r2SCAN run on In3Pd2 (space group P6_3/mmc, No. 194) (remark: doubtful) finished: DOS within ~0.2 eV of EF = 0.455 states/eV per atom
HSE06 run on Hf2ZrSiC4 (space group R3m, No. 160), on the lattice of ZrNb2SiC4 finished: DOS within ~0.2 eV of EF = 0.098 states/eV per atom
r2SCAN+rVV10 run on SnNbY (space group P4/nmm, No. 129), (100) face, 4.2 Å film (remark: doubtful) finished: DOS within ~0.2 eV of EF = 1.288 states/eV per atom
PBEsol run on SnInAg2Sb2 (space group R3m, No. 160), -2.25% uniaxial strain along [0001], other dimensions held finished: DOS within ~0.2 eV of EF = 0.394 states/eV per atom, E_strain = 2.511 meV atom⁻¹, σ (uniaxial, tension positive) = -1.536 GPa
HSE06 run on Cu2YCaGe2 (space group P-3m1, No. 164) finished: DOS within ~0.2 eV of EF = 0.389 states/eV per atom, Voigt–Reuss–Hill shear modulus = 45.95 GPa, Young's modulus (Voigt–Reuss–Hill average) = 112.9 GPa, elastic modulus C11 = 165.4 GPa, elastic modulus C12 = 31.06 GPa, elastic modulus C13 = 48.07 GPa
r2SCAN run on Tl2SbBi (space group P-4m2, No. 115) finished: DOS within ~0.2 eV of EF = 0.161 states/eV per atom, mean Fermi velocity ⟨vF⟩ = 5.195 10⁵ m/s, Voigt–Reuss–Hill shear modulus = 12.66 GPa, Young's modulus (Voigt–Reuss–Hill average) = 33.74 GPa, elastic modulus C11 = 53.09 GPa, elastic modulus C12 = 19.23 GPa
HSE06 run on NiPdW (space group Cmcm, No. 63) finished: DOS within ~0.2 eV of EF = 0.477 states/eV per atom
LDA run on ZnSc2 (space group I4/mmm, No. 139), on the lattice of Sc2Ag finished: DOS within ~0.2 eV of EF = 1.470 states/eV per atom, mean Fermi velocity ⟨vF⟩ = 1.842 10⁵ m/s
PBEsol run on PbGeSi3 (space group C2/m, No. 12), on the lattice of SnGeSi3 finished: DOS within ~0.2 eV of EF = 0.053 states/eV per atom
r2SCAN run on Mn2B2Si (space group Cmmm), -2.4% biaxial strain in the (001) plane, other dimensions held finished: DOS within ~0.2 eV of EF = 0.343 states/eV per atom, E_strain = 24.92 meV atom⁻¹, average in-plane stress (tensile positive) = -21.07 GPa
PBEsol run on TaRhAgCu (space group F-43m) finished: DOS within ~0.2 eV of EF = 0.935 states/eV per atom, mean Fermi velocity ⟨vF⟩ = 2.701 10⁵ m/s
HISS run on yttrium monotelluride (YTe) (space group P4/nmm, No. 129) finished: DOS within ~0.2 eV of EF = 0.423 states/eV per atom, mean Fermi velocity ⟨vF⟩ = 6.326 10⁵ m/s
LDA (VWN) run on In3Ni2 (space group P-3m1, No. 164), +1.6% uniaxial strain along [11-20] finished: DOS within ~0.2 eV of EF = 0.344 states/eV per atom
BEEF-vdW run on InNi8 (space group I4/mmm, No. 139), (100) face, 7.6 Å film finished: DOS within ~0.2 eV of EF = 1.644 states/eV per atom, spin polarization near the Fermi level = -77.62 %, largest local magnetic moment (spin contribution) = 0.708 Bohr magnetons
MS-B86bl run on Al3Rh (space group Cmcm, No. 63) finished: DOS within ~0.2 eV of EF = 0.246 states/eV per atom
r2SCAN+SOC run on GaAl3AsBi3 (space group P3m1, No. 156) finished: DOS within ~0.2 eV of EF = 0.058 states/eV per atom
optB86b-vdW run on ZrLaBa2O6 (space group C2/m, No. 12), -0.8% uniaxial strain along [010] finished: DOS within ~0.2 eV of EF = 1.065 states/eV per atom
vdW-DF-cx run on AlCuIrTi (space group F-43m, No. 216), (110) face, 4.3 Å film finished: DOS within ~0.2 eV of EF = 1.259 states/eV per atom
PBEsol run on CdHg2Mn2O5 (space group R3m) finished: DOS within ~0.2 eV of EF = 0.292 states/eV per atom, spin polarization near the Fermi level = 60.48 %, largest local magnetic moment (spin contribution) = 4.037 Bohr magnetons
vdW-DF3-opt1 run on Mo4Ta3 (space group R3m, No. 160) finished: DOS within ~0.2 eV of EF = 0.526 states/eV per atom
PBEsol run on ZrHfAsP (space group R3m, No. 160), (11-20) face, 3.7 Å film finished: DOS within ~0.2 eV of EF = 0.596 states/eV per atom
WC run on MoTa4 (space group R-3m, No. 166) finished: DOS within ~0.2 eV of EF = 1.101 states/eV per atom
r2SCAN run on SrMgAl4 (space group P6/mmm), (10-10) surface, 16.1 Å film finished: DOS within ~0.2 eV of EF = 0.571 states/eV per atom
WC run on Pd2Ta (space group Immm, No. 71) finished: DOS within ~0.2 eV of EF = 0.590 states/eV per atom, mean Fermi velocity ⟨vF⟩ = 5.165 10⁵ m/s